First-principles data

Crystal	Symmetry	Method	Conventional cell volume (16 atoms) [Å³]
Al2Zn3CdAg2S8	#1	r²SCAN	337.6